Calculated properties

Compound	Symmetry	Method	Remark	Total spin moment per formula unit [μB]
CdAlAsSe	No. 160	HSE06+D3	-	0.00
Ni3Al4O9	Cm	r2SCAN meta-GGA	-	0.00
Co3TiO6	R3	r2SCAN+U	-	7.0
Mg2TeS	Pna21	r2SCAN+rVV10	-	0.00
Fe$_5$BPb$_2$	No. 140	DFT-LDA	another spin order may be lower	11.46
Na$_3$PO$_4$	No. 62	r2SCAN+rVV10	-	0.00
FeNi$_2$HgN	No. 123	DFT-LDA	another spin order may be lower	2.13
Hg$_3$ZnTe$_4$	No. 121	HSEsol	-	0.00
Sc3Hf2Si4	P41212	r2SCAN meta-GGA	-	0.00
sulvanite-type Cu$_3$NbS$_4$	-	r2SCAN meta-GGA	-	0.00
K$_2$VO$_3$F	No. 62	PBE+U	-	0.00
Ti$_8$VMo$_3$Al$_4$	No. 25	r2SCAN meta-GGA	-	0.00